Simulation summary

Compound  Space group  System  Theory  Result
Sn3In4O12  P1, no. 1  Mg at the In position (Mg_In), site 1a at 0.53 0.29 0.18, in the growth that favours it most  r²SCAN with HSE06 band edges  energy of formation for net charge +2 with the electron chemical potential at the VBM 0.48 eV; energy of formation for net charge 0 with the electron chemical potential at the VBM 1.70 eV; energy of formation for net charge -1 with the electron chemical potential at the VBM 2.85 eV
LaTlS2  R-3m, no. 166  -  r²SCAN+rVV10  electron band mass 1.70 m_e